Calculated properties

| Compound | Symmetry | Functional | Theoretical band gap, with any spin-orbit shift, less the depth of the self-trapped hole's level [eV] |
|---|---|---|---|
| Zn5GeF12 | C2/m, no. 12 | derived from HSE06, and from the study of self-trapping (r2SCAN, with the carrier's self-interaction removed), with any spin-orbit correction | 1.59 |